DFT results

- 2D heterostructure PtS$_{2}$/Mo$_{0.5}$W$_{0.5}$S$_{2}$: r²SCAN+rVV10 with HSE06 band edges (remark: this method failed a lab check: barrier for holes) valence band lineup (Mo$_{0.5}$W$_{0.5}$S$_{2}$ measured from PtS$_{2}$) 0.833 eV
- 2D heterostructure ZrSSe/WS$_{2}$: r²SCAN+rVV10 with HSE06 band edges (remark: this method failed a lab check: barrier for holes) valence band lineup (WS$_{2}$ measured from ZrSSe) 0.442 eV